First-principles data

When WC-type VC is calculated with PBEsol+DMFT, the γel is 7.396 mJ/(mol K²). Measurements on VC (Fm-3m) find a Sommerfeld coefficient of 3.14 mJ/(mol K²) (nearly stoichiometric composition). When Ni5Cu (space group P-6m2) is calculated with PBEsol+DMFT, the γel is 130.68 mJ/(mol K²). We ran PBEsol+DMFT on the Gd-Pd-In compound GdPd₄In (space group F4̄3m) and found that its γel is 5.358 mJ/(mol K²). When Mo₂AlN (molybdenum aluminum nitride) (space group P6̄m2) is calculated with PBEsol+DMFT, the γel is 6.468 mJ/(mol K²). When the Co-Cu-Al compound Co₂Cu₅Al (space group R3̄m) is calculated with PBEsol+DMFT, the γel is 71.136 mJ/(mol K²). When MoGe₃S₄Se₄ (space group P3m1) is calculated with PBEsol+DMFT, the γel is 8.64 mJ/(mol K²). We ran PBEsol+DMFT on Ta2VCo (space group Immm) and found that its γel is 12.604 mJ/(mol K²). When Na₂VS₂F (space group C2/m) is calculated with PBEsol+DMFT, the γel is 11.760 mJ/(mol K²). When the Ir-Ni compound IrNi₁₁ (space group P6̄2m) is calculated with PBEsol+DMFT, the γel is 149.6 mJ/(mol K²). When the Ta-Mo-Fe compound TaMoFe₄ (space group P3̄m1) ((0001) biaxial strain, ε = +2.4%) is calculated with PBEsol+DMFT, the γel is 32.070 mJ/(mol K²). When NbVS₅ (niobium vanadium sulfide) (space group P4/nmm) is calculated with PBEsol+DMFT, the γel is 4.305 mJ/(mol K²). When the Ti-Ag-Ga compound TiAgGa₂ (space group P4/mmm) is calculated with PBEsol+DMFT, the γel is 4.852 mJ/(mol K²). When the Mg-Rh-Ni-In compound MgRhNiIn (space group F4̄3m) is calculated with PBEsol+DMFT, the γel is 7.948 mJ/(mol K²). When BaPdN (barium palladium nitride) (space group P4₂/mmc) is calculated with PBEsol+DMFT, the γel is 3.333 mJ/(mol K²). When the Cr-Rh-Ni compound CrRhNi₂ (space group F222) ((001) biaxial strain, ε = -2.4%) is calculated with PBEsol+DMFT, the γel is 31.136 mJ/(mol K²). We ran PBEsol+DMFT on the Ag-Pd-Sn compound AgPd₂Sn₄ (space group R3̄m) and found that its γel is 6.097 mJ/(mol K²). We ran PBEsol+DMFT on the (001) surface of RhNi4Cu4 (space group I4/mmm) (5.3 Å film) and found that its γel is 144.27 mJ/(mol K²). When La3Ni2N3SbP (space group Cmcm) is calculated with PBEsol+DMFT, the γel is 5.15 mJ/(mol K²). When the Ta-Ru-Cu compound TaRuCu₂ (space group I4/mmm) is calculated with PBEsol+DMFT, the γel is 4.300 mJ/(mol K²). When NbPtS₄ (niobium platinum sulfide) (space group P2/m) is calculated with PBEsol+DMFT, the γel is 11.874 mJ/(mol K²). When TiTe₂ (titanium telluride) (space group P6₃/mmc) is calculated with PBEsol+DMFT, the γel is 2.508 mJ/(mol K²). We ran PBEsol+DMFT on the Co-Pd-Ni compound Co₂Pd₂Ni (space group R3m) and found that its γel is 90.10 mJ/(mol K²). We ran PBEsol+DMFT on V₄ReCu₃As₄ (vanadium rhenium copper arsenide) (space group I4mm) and found that its γel is 24.98 mJ/(mol K²). We ran PBEsol+DMFT on the (001) surface plane of Ti₂As (titanium arsenide) (space group I4/mmm) (d_slab = 7.0 Å) and found that its γel is 13.869 mJ/(mol K²). We ran PBEsol+DMFT on BaSrCuO3 (space group Pmmn) (2 + 2 superlattice) and found that its γel is 3.120 mJ/(mol K²). When the (110) surface plane of Nb₂CrRuN₂ (niobium chromium ruthenium nitride) (space group P4mm) (d_slab = 4.3 Å) is calculated with PBEsol+DMFT, the γel is 12.594 mJ/(mol K²). When the Au-Pd-Sn compound Au₂PdSn (space group R3m) (in the unit cell of Au₂CuSn) is calculated with PBEsol+DMFT, the γel is 3.468 mJ/(mol K²). When ZrMnSb (zirconium manganese antimonide) (space group P4/nmm) is calculated with PBEsol+DMFT, the γel is 6.351 mJ/(mol K²). When the (001) surface plane of TiRuO₄ (titanium ruthenium oxide) (space group P2₁/c) (d_slab = 4.9 Å) is calculated with PBEsol+DMFT, the γel is 14.646 mJ/(mol K²). When Ag4CoAl5 (space group P4/mmm) is calculated with PBEsol+DMFT, the γel is 11.84 mJ/(mol K²). We ran PBEsol+DMFT on the Mo-Co compound MoCo₃ (space group Pmmn) and found that its γel is 24.052 mJ/(mol K²). When Pt₅NiSnSi₂ (platinum nickel tin silicide) (space group I4̄m2) (in the unit cell of Pt₅NiGeSi₂) is calculated with PBEsol+DMFT, the γel is 6.768 mJ/(mol K²).